{"formula": "ZrSc8N6", "sg": "R-3", "xc": "r2SCAN+rVV10", "magnetic moment [μB/formula unit]": 0.00}
{"formula": "CuPt12Mn3", "sg": "P4/mmm", "xc": "r2SCAN", "remark": "another spin order may be lower", "magnetic moment [μB/formula unit]": 13.40}
{"formula": "Heusler Co2MnSi", "sg": "Fm-3m", "xc": "revPBE", "magnetic moment [μB/formula unit]": 5.0}
{"formula": "Cd2HgTl2Te4", "sg": "C2/c", "xc": "r2SCAN+rVV10", "magnetic moment [μB/formula unit]": 0.00}
{"formula": "NaSiBS4", "sg": "I-4", "xc": "r2SCAN", "magnetic moment [μB/formula unit]": 0.00}
{"formula": "Fe2CoSn", "sg": "F-43m", "xc": "r2SCAN", "magnetic moment [μB/formula unit]": 6.40}
{"formula": "Ta3FeAl2C", "sg": "Fd-3m", "xc": "PBE", "magnetic moment [μB/formula unit]": 0.00}
{"formula": "Ni5Mn4", "sg": "I4/mmm", "xc": "r2SCAN", "remark": "not the ground state", "magnetic moment [μB/formula unit]": 18.14}